Formula, Symmetry, Case, Method, Remark, Result
TiSiO4, F-43m, "Ti on Si's site, in the growth that favours it most", r2SCAN with HSE06 band edges, -, energy of formation for net charge 0 with the electron chemical potential at the VBM 0.46 eV; energy of formation for net charge -1 with the electron chemical potential at the VBM 5.86 eV
pyrite-type SnO2, Pa-3, "V on Sn's site, in the growth that favours it most", r2SCAN with HSE06 band edges, further charges may be stable, energy of formation for net charge 0 with the electron chemical potential at the VBM 0.78 eV; energy of formation for net charge -1 with the electron chemical potential at the VBM 4.11 eV
orthorhombic BaTeS₃, Pnma, "Ba_Te defect, in the growth regime where the defect forms most readily", r2SCAN+rVV10 with HSE06 band edges, further charges may be stable, energy of formation for net charge +4 with the electron chemical potential at the VBM -0.02 eV; energy of formation for net charge +2 with the electron chemical potential at the VBM 0.39 eV; energy of formation for net charge +1 with the electron chemical potential at the VBM 1.75 eV; energy of formation for net charge 0 with the electron chemical potential at the VBM 2.53 eV; energy of formation for net charge -2 with the electron chemical potential at the VBM 5.33 eV
monoclinic AlCuTeS, Cc, "V_S defect, in the growth regime where the defect forms most readily", r2SCAN with HSE06 band edges, -, energy of formation for net charge +2 with the electron chemical potential at the VBM 1.69 eV; energy of formation for net charge 0 with the electron chemical potential at the VBM 1.94 eV; energy of formation for net charge -1 with the electron chemical potential at the VBM 3.36 eV; energy of formation for net charge -2 with the electron chemical potential at the VBM 5.34 eV